First-principles data

* NaGeB3 (R-3m): DFT-r2SCAN volume of the conventional unit cell (hexagonal axes, 30 atoms) 370.2 Å³, volume per atom 12.34 Å³
* Si3Ge (C2/m): DFT-PBEsol volume of the unit cell 329.9 Å³, number of formula units Z 4, volume per atom 20.62 Å³
* ZrIrGa2 (Cmcm): PET-OMAD-S (machine-learned potential) conventional cell volume (16 atoms) 260.5 Å³
* rhombohedral SrPtCuZn (R3m): DFT-HSE06 cell volume V (hexagonal axes, 12 atoms) 263.3 Å³
* HfTi2H4 (Fd-3m): DFT-r2SCAN unit-cell volume 523.6 Å³, number of atoms in the cell 56, volume per atom 9.350 Å³
* triclinic Y7Cu16BeO32 (P1): DFT-HSE06 unit cell volume (Z = 1) 603.7 Å³
* Na2MgNb4O8 (P2/m): DFT-HSE06 volume of the unit cell (Z = 1) 163.5 Å³, volume per atom 10.90 Å³
* tetragonal K2AgCuF6 (P4/mbm): DFT-r2SCAN unit cell volume 290.2 Å³, number of formula units Z 2
* rock-salt sodium bromide (Fm-3m): MACE-MPA-0 (a learned potential that was trained on PBE), at its own relaxed structure and not DFT's volume of the unit cell 220.5 Å³, number of formula units Z 4
* hexagonal Mg6AuBi2 (P-62m): PET-OMat-S (machine-learned potential) unit-cell volume (9 atoms) 216.3 Å³
* tetragonal MnPt7Ge2 (I4/mmm): MACE-MPA-0 (machine-learned potential) unit cell volume (20 atoms) 323.8 Å³
* monoclinic Ce2BiH3 (C2/m): DFT-r2SCAN cell volume (24 atoms) 442.8 Å³
* orthorhombic Ca2SnSe3 (Imm2): DFT-r2SCAN cell volume V (12 atoms) 321.7 Å³
* cubic Fe3Co (Pm-3m): MACE-MPA-0 (machine-learned potential) unit cell volume 47.06 Å³, number of formula units Z 1, volume per atom 11.77 Å³
* PdPtAg10 (C2/m): MS1 cell volume (24 atoms) 396.5 Å³
* Sc4RuAu2Ga (R-3m): SG4 volume of the conventional unit cell (hexagonal axes) 433.6 Å³, number of atoms in the cell 24, volume per atom 18.07 Å³
* orthorhombic MgCd3Se3Te (Pmm2): N12 unit-cell volume (8 atoms) 186.3 Å³
* SrRuCdH6 (Cm): DFT-PBEsol (remark: doubtful: it relaxed to a cell whose proportions differ from the given one's by over 8%) conventional cell volume 193.2 Å³, number of atoms in the cell 18
* hexagonal MgZr6Sn (P-6m2): DFT-r2SCAN cell volume 179.3 Å³, number of atoms in the cell 8
* rhombohedral TiFeCoSi (R-3m): DFT-r2SCAN cell volume (hexagonal axes) 277.0 Å³, number of atoms in the cell 24
* cubic CdSiF6 (Fm-3m): DFT-r2SCAN cell volume V 475.5 Å³, number of formula units Z 4
* monoclinic Ti3Nb2V2 (C2/m): MACE-MPA-0 (machine-learned potential) conventional cell volume (14 atoms) 229.0 Å³
* trigonal Y3PdZn2 (P-3m1): PET-OMAD-S (machine-learned potential) unit cell volume 128.3 Å³, number of formula units Z 1
* tetragonal KLiS (P4/nmm): DFT-r2SCAN unit cell volume (6 atoms) 129.1 Å³